Calculated properties

According to vdW-DF2, Cr2V12SiGe (Fm-3) has a unit cell volume of 880.1 Å³ and a number of formula units Z of 4.
At the LDA level, VInNAs (P3m1) (remark: doubtful) shows a unit cell volume (4 atoms) of 65.69 Å³ and a volume per atom of 16.42 Å³.
At the r2SCAN level, the U-Co-Ni compound UCoNi (Imma) shows a unit cell volume of 166.3 Å³ and a number of atoms in the cell of 12.
At the PET-OMat-S (machine-learned potential) level, beryllium magnesium zinc telluride (BeMg2Zn2Te5) (R3m) shows a unit cell volume (hexagonal axes) of 901.6 Å³ and a number of atoms in the cell of 30.
At the SevenNet-0 (machine-learned potential) level, Ti2GeO (R-3m) shows a unit cell volume (hexagonal axes) of 157.9 Å³ and a number of formula units Z of 3.
According to SevenNet-l3i5 (machine-learned potential), magnesium zinc selenide (Mg4ZnSe5) (I4/m) has a unit cell volume (20 atoms) of 412.4 Å³.
At the PBEsol level, LaSb5O12 (R-3m) shows a unit cell volume (hexagonal axes) of 765.6 Å³ and a number of atoms in the cell of 54.
At the r2SCAN level, nickel boride (Ni7B) (C2/m) shows a unit cell volume (96 atoms) of 946.6 Å³ and a volume per atom of 9.860 Å³.
According to r2SCAN, Fe2RhPd9 (P4/mmm) has a unit cell volume of 174.2 Å³, a number of atoms in the cell of 12 and a volume per atom of 14.52 Å³.
At the PBEsol level, SnHgAgLiS3Te (P1) shows a unit cell volume (Z = 1) of 200.2 Å³.
At the rev-vdW-DF2 level, tungsten oxytrichloride (C2/m) shows a unit cell volume (20 atoms) of 438.0 Å³ and a volume per atom of 21.90 Å³.
According to PET-OMat-S (machine-learned potential), titanium hydride (P42/mnm) (remark: doubtful: it relaxed to a cell whose proportions differ from the given one's by over 8%) has a unit cell volume of 47.78 Å³ and a number of formula units Z of 2.